According to r2SCAN meta-GGA, Au2MnGe (Pmma) has a density of states at the Fermi energy of 0.35 per eV per atom.